Task: estimate the r²SCAN result for Re₃OsN (space group P-3m1).
Answer: unit cell volume (Z = 2) 125.9 Å³

Task: estimate the r²SCAN result for BaSr2Ge3O9 (space group P-1).
Answer: unit cell volume 465.9 Å³ and number of formula units Z 2

Task: estimate the PBEsol+D3(BJ)-ATM result for Ag₂SnS₂Te (space group Imm2).
Answer: unit cell volume (12 atoms) 304.6 Å³

Q: What does GGA-PBEsol give for In₃BO₃ (space group P6₃/m)?
A: The unit cell volume is 233.4 Å³, the number of atoms in the cell is 14 and the volume per atom is 16.67 Å³.

Task: estimate the GGA-PBEsol result for Ag2In2IClBr2 (space group P4mm).
Answer: unit cell volume 264.8 Å³ and number of formula units Z 1

Q: What does GGA-PBEsol give for Co₂Ir₇Ag₂Cu (space group Pm)?
A: The unit cell volume is 164.1 Å³ and the number of formula units Z is 1.

Task: estimate the r²SCAN+D4 result for tetragonal AgGaS₂.
Answer: unit cell volume (16 atoms) 339.6 Å³

Q: What does r²SCAN give for InScAl₃N₅ (space group R3m)?
A: The unit cell volume (hexagonal axes) is 366.1 Å³, the number of atoms in the cell is 30 and the volume per atom is 12.20 Å³.